- willemite-II Si3N4 [I-43d], +3.38% shear strain between [001] and [110]: PBEsol mean electronic relative permittivity 4.773, long-wavelength refractive index (mean over directions) 2.185 [experiment: unstrained Si3N4 (amorphous): electronic permittivity 4.2; unstrained Si3N4 (amorphous, noncrystalline): refractive index 2.022 (at 619.9 nm)]
- mercury zinc selenide HgZnSe2 [P63mc]: B3LYP computed band gap 0.9 eV
- calcium zinc arsenide CaZn2As2 [P-3m1]: PBEsol density 5.246 g/cm³, mean distance to the nearest neighbour 2.596 Å, lattice constant a 4.121 Å, lattice constant c 6.901 Å, mean distance from the As site to its 4 nearest neighbours 2.523 Å [experiment: density 5.06 g/cm³ (CaAl2Si2 type, X-ray density, X-ray diffraction), a = 4.162, c = 7.01 Å (CaAl2Si2 type, X-ray diffraction)]
- intermetallic ErV2Ga4 [I4/mmm]: PBE shear modulus 74 GPa, Young's modulus 184 GPa
- LiGaTeS [Cc]: at 0 K, r2SCAN largest clamped Pockels coefficient r 5.84 pm/V, largest clamped n³r 81.9 pm/V, clamped n³r over the permittivity along the field in the best direction 9.41 pm/V
- intermetallic W3Re [P42/mmc]: r2SCAN formation energy 0.1 eV/atom
- molybdenum nickel germanide Mo5NiGe2 [I4/mcm], compare: mixture: LDA volume in LDA 14.02 Å³ per atom, formation energy in LDA -0.152 eV per atom
- calcite-type TiBO3 [R-3c]: PBE shear modulus 69.1 GPa, Young's modulus 183 GPa
- holmium cobalt boride HoCo2B2 [I4/mmm]: PBE formation energy -0.6 eV/atom
- perovskite HgTiO3 [R-3c], (01-15) facet: HSE06, with the vacuum from r2SCAN+rVV10 surface ionisation energy by HSE06 at the most stable face 6.81 eV, surface electron affinity by HSE06 3.99 eV
- intermetallic Ti2MoWFe8 [P3m1]: r2SCAN (remark: doubtful: it includes the strain energy of another functional's geometry) formation energy 0.1 eV/atom
- intermetallic Li7Lu3Ir2 [P4/mmm]: r2SCAN magnetic moment 0.0 μB/atom